DFT-PBEsol run on monoclinic Eu2SiO4 (space group C2/m) finished: PBEsol gap of the bands other than f, at the valence in the Hubbard-I limit = 3.8 eV